Simulation summary

Task: estimate the spin-polarised G0W0 from r2SCAN (with r2SCAN+U's spin-orbit coupling added) result for orthorhombic lanthanum cuprate (start: r²SCAN).
Answer: energy separation between spin-up and spin-down conduction band minima from single-shot GW on r2SCAN with SOC 0.00 eV and energy of the lowest unoccupied d level above the conduction band minimum (G0W0 on r2SCAN, with SOC) 0.00 eV